Simulation summary

compound  symmetry  case  functional  independent-particle refractive index in the long-wavelength limit  static birefringence Δn (IPA)
orthorhombic YBeScO4  Pnma  gap: HSE06, wavelength: 589, thickness: 500  r2SCAN with independent particles and HSE06's gap, at long wavelengths  1.86  0.051
monoclinic AgWO3(OH)·H2O  P21  gap: HSE06, wavelength: 589, thickness: 500  r2SCAN+rVV10 with independent particles and HSE06's gap, at long wavelengths  2.07  0.096
trigonal MgB2H2F6  P-3  gap: HSE06, wavelength: 589, thickness: 500  r2SCAN with independent particles and HSE06's gap, at long wavelengths  1.35  0.005
monoclinic PbSn(OH)4  C2  gap: HSE06, wavelength: 589, thickness: 500  r2SCAN+rVV10 with independent particles and HSE06's gap, at long wavelengths  1.96  0.068